Simulation summary

Within DFT (r2SCAN), RbClO4 [Pnma, orthorhombic] is found to have a cell volume (Z = 4) of 400.1 Å³.

Within MACE-MPA-0+D3(BJ) (machine-learned potential), Tl3BO3 [P63/m, hexagonal] is found to have a cell volume (Z = 2) of 290.0 Å³.